Simulation summary

[HSE06] Ba4AgAuO4F2 in C2/m: computed E_gap = 3.78 eV
[r²SCAN] AgS₂ in Fmmm, Cd substituting for Ag (Cd_Ag), 1 in every 10 substituted: DOS within ~0.4 eV of EF = 0.178 states/eV per atom